Calculated properties

- Ba2Bi2SSc2(101) surface [No. 139], outermost layer ScS, subsurface Ba and, on the other side, outermost layer Ba, subsurface Bi: r2SCAN+rVV10 mean E_surf 0.77 J/m², isotropic part of the mean tensile surface stress 0.7 N/m
- Zr6CuTe2 [P-62m], (11-20) surface, ending in Zr over 2 Zr and, on the other side, ending in 2 Zr over CuTe2: r²SCAN mean E_surf 1.48 J/m², isotropic part of the mean tensile surface stress 1.2 N/m